Simulation summary

Formula; Space group; Case; Method; Remark; Result
BaNiMo2O8; R-3; at 300 K; r²SCAN+U; -; "phonon thermal conductivity 1.7 W m-1 K-1; monoisotopic lattice thermal conductivity 1.7 W m-1 K-1; lattice thermal conductivity at a grain size of 100 nm 1.5 W m-1 K-1; phonon thermal diffusivity D_ph 0.78 mm²/s; isochoric volumetric heat capacity 2.21 MJ/(m³ K); heat-capacity-weighted anharmonic phonon linewidth as a percentage of frequency 3.5"
RuNi3SiGe; P-6m2; -; PET-OMat-S (machine-learned potential); without LO-TO splitting; top zone-centre optical mode 319 1/cm